DFT results

We ran AM05 on YSeCl (space group F-43m) and found that its calculated energy gap is 2.39 eV.
We ran DFT (r2SCAN) on tetragonal Pd$_{7}$SbTe$_{2}$ (space group I4/mmm) and found that its intraband plasma frequency is 4.75 eV, its RMS Fermi velocity is 5.74 ×10⁵ m/s, its figure of merit ρ$_{0λ}$ is 12.9 ×10⁻¹⁶ Ω m², its min. plasma freq. is 3.45 eV, its maximum plasma energy ħω_p is 5.27 eV and its product of resistivity and electron mean free path along the most favourable axis is 10.5 ×10⁻¹⁶ Ω m².
We ran r2SCAN + SOC on tetragonal LiBiPd$_{2}$O$_{4}$ (lithium bismuth palladium oxide) (space group P4/nmm) (remark: The undoped crystal's own electrons and holes change the coefficient by 10 μV/K or more up to 10¹⁸ per cm³ at 600 K and up to 10¹⁹ at 900 K, and the second set's often at heavier doping and lower temperature too. Those values, of which some even have their sign reversed, hang on the gap, and on giving electrons and holes the same relaxation time. r2SCAN usually makes a gap too narrow. HSE06 gives these bands a gap of 1.66 eV) and found that its ratio of electrical conductivity to relaxation time at 300 K without doping is 1.7e-05 ×10¹⁸ per Ω m s, its ratio of electrical conductivity to relaxation time at 600 K without doping is 0.015 ×10¹⁸ per Ω m s and its ratio of electrical conductivity to relaxation time at 900 K without doping is 0.18 ×10¹⁸ per Ω m s.
When tetragonal intermetallic TaGa$_{2}$ (space group I4$_{1}$/amd) is calculated with DFT (r2SCAN), the average net Bader charge per Ta atom is 0.80 e and the average net Bader charge per Ga atom is -0.40 e.
We ran r2SCAN+U on triclinic Ca$_{2}$Cr$_{3}$O$_{8}$ (calcium chromium oxide) (space group P-1) and found that its Cr 3d electron count per atom (filled states) is 3.9, its Cr 3d-band center vs. VBM (occupied states) is -3.18 eV, its O 2p electron count per atom (filled states) is 5.0 and its O 2p-band center vs. VBM (occupied states) is -3.20 eV.
When triclinic AsGeP (space group P1) is calculated with r2SCAN+rVV10 shifted to the HSE06 gap, the long-wavelength refractive index is 3.39, the optical permittivity ε$_{opt}$ is 11.5, the refractive index at a wavelength of 589 nm is 4.22, the static electronic birefringence is 0.296, the double refraction for 589 nm light is 0.572 and the direct absorption edge (α = 1 μm⁻¹) is 1.72 eV.
When hole carriers in monoclinic InAl$_{2}$P$_{3}$ (indium aluminum phosphide) (space group Cc) is calculated with r2SCAN + SOC, the maximum S²σ/τ at 300 K is 19 ×10¹⁰ W/(m K² s), the maximum S²σ/τ at 600 K is 52 ×10¹⁰ W/(m K² s) and the maximum S²σ/τ at 900 K is 82 ×10¹⁰ W/(m K² s).
We ran DFT (r2SCAN) on cubic Yb$_{4}$Rh$_{7}$Ge$_{6}$ (ytterbium rhodium germanide) (space group Im-3m) and found that its V$_{zz}$(Ge) is 4.17 ×10²¹ V/m², its (V$_{xx}$ − V$_{yy}$)/V$_{zz}$ at the Ge site is 0.04, its Ge quadrupolar coupling constant C$_{Q}$ (absolute value) is 19.8 MHz and its highest pure quadrupole resonance frequency of germanium is 3.29 MHz.
We ran r2SCAN+D3(BJ)+SOC on a freestanding sheet of monoclinic RhS$_{3}$Sb (space group P2$_{1}$/m) (2 layers) and found that its energy of cleavage is 0.36 J/m².
We ran DFT (r2SCAN) on tetragonal Nb$_{3}$P$_{2}$ (niobium phosphide) (space group P4/m) and found that its total magnetic moment per atom is 0.00 μB/atom.
When monoclinic K$_{3}$O$_{3}$SeV (space group P2$_{1}$/m) is calculated with hybrid DFT (HSE06), the calculated minimum direct band gap is 3.98 eV and the calculated E$_{g}$ (with SOC) is 3.92 eV.
We ran DFT (r2SCAN) on monoclinic FO$_{2}$V (space group Cc) and found that its calculated minimum direct band gap is 2.06 eV.
We ran r2SCAN+U on trigonal CoPtNpO$_{6}$ (cobalt platinum neptunium oxide) (space group P-31c) and found that its distance to the convex hull is 66 meV atom⁻¹ and its density ρ is 9.16 g/cm^3.
We ran DFT (r2SCAN) on tetragonal AgCNH$_{2}$S$_{2}$ (space group I-42d) (remark: signs depend on the cell's orientation) and found that its piezoelectric polarisation per unit strain, e$_{14}$ is -0.10 C/m2 and its piezoelectric polarisation per unit strain, e$_{36}$ is -0.02 C/m2.
We ran DFT (r2SCAN) on tetragonal intermetallic Sc$_{4}$NbRu$_{5}$ (space group P4/mmm) and found that its B$_{0}$ is 169 GPa.
We ran hybrid DFT (HSE06) on BaCO3 (space group Pmmn) and found that its calculated energy gap is 6.47 eV.
We ran DFT (r2SCAN) on a neutral Nb-on-Ta antisite (Nb$_{Ta}$) in rhombohedral intermetallic Ta$_{6}$Nb (space group R-3) (35-atom cell) and found that its average outward displacement of the defect's nearest neighbors is -0.011 angstrom and its greatest distance moved by any host atom is 0.019 angstrom.
We ran r2SCAN+rVV10 on orthorhombic P$_{2}$SbY$_{4}$ (space group Cmcm) and found that its V$_{zz}$(Sb) is -11.8 ×10²¹ V/m², its (V$_{xx}$ − V$_{yy}$)/V$_{zz}$ at the Sb site is 0.80, its Sb quadrupolar coupling constant C$_{Q}$ (absolute value) is 155 MHz and its highest pure quadrupole resonance frequency of antimony is 42.5 MHz.
When monoclinic SrP$_{3}$ (strontium phosphide) (space group C2/m) (at 300 K) is calculated with DFT (r2SCAN), the median mean free path Λ of thermal energy carriers is 37 nm, the median group velocity v$_{g}$ of the heat carriers is 2.9 km/s and the median heat-carrier lifetime is 11 ps.
We ran DFT (r2SCAN) on HoNiSi2 (space group Cmcm) and found that its density ρ is 7.31 g/cm^3, its decomposition energy ΔE$_{d}$ (compound minus competing phases) is -28 meV atom⁻¹ and its electronic density of states at the Fermi level N(E$_{F}$) is 0.33 per eV per atom.
When Y2Au2Pb (space group P42/mnm) is calculated with DFT (r2SCAN), the first-neighbor distance r(Au–Au) is 2.84 angstrom, the NN Y–Au separation is 2.96 angstrom and the NN Au–Pb separation is 3.16 angstrom.
We ran DFT (r2SCAN) on TiCoRhCu (space group Pmmm) and found that its real part ε$_{1}$ of the complex permittivity for 633 nm light is 9.2 and its imaginary permittivity ε″ at 633 nm is 50.
When tetragonal intermetallic V$_{2}$Ni$_{9}$Ag (space group P4/mmm) is calculated with DFT (r2SCAN), the real part ε$_{1}$ of the complex permittivity for 633 nm light is -12 and the imaginary permittivity ε″ at 633 nm is 44.
We ran MACE-MPA-0 (machine-learned potential) on trigonal Cd$_{2}$SSe$_{2}$Sn (space group P3m1) (on the lattice of Cd2ZnSSe2) and found that its wavenumber of the lowest-lying optical phonon at the Brillouin zone centre (negative if imaginary) is -38.80 cm-1.